DFT results

1. VScGe2Si2 [Amm2]: PBEsol unit-cell volume 183.0 Å³, number of formula units Z 2
2. TlTe3 (thallium telluride) [Cmcm]: r²SCAN+rVV10 unit-cell volume 570.1 Å³, number of atoms in the cell 16, volume per atom 35.63 Å³
3. LaYO3 [P-6m2]: r2SCAN unit-cell volume 103.2 Å³, number of atoms in the cell 5
4. GaAl4Sb5 [Imm2]: LDA unit-cell volume 565.3 Å³, number of formula units Z 2
5. Cd3ZnMg2Se4Te2 [Cm]: LDA unit-cell volume (24 atoms) 657.1 Å³
6. intermetallic MgMn3Pd12 [P4/mmm]: r2SCAN unit-cell volume 238.9 Å³, number of atoms in the cell 16
7. epsilon-TaN [P-62m]: MACE-MPA-0 (machine-learned potential) unit-cell volume 66.97 Å³, number of atoms in the cell 6
8. Fe2Sb (iron antimonide) [P4/nmm]: HSE03 unit-cell volume (6 atoms) 101.0 Å³
9. Ag2Y2Te3S [Cm]: PET-OMat-S (machine-learned potential) unit-cell volume 444.8 Å³, number of formula units Z 2
10. tetragonal WSi2 [I4/mmm]: SevenNet-0 (machine-learned potential) unit-cell volume 82.25 Å³, number of formula units Z 2
11. In2GaAlAs4 (indium gallium aluminum arsenide) [Cm]: HSE06 unit-cell volume 408.7 Å³, number of atoms in the cell 16
12. BeHgS2 (beryllium mercury sulfide) [Cm]: HSE06 unit-cell volume 307.7 Å³, number of formula units Z 4, volume per atom 19.23 Å³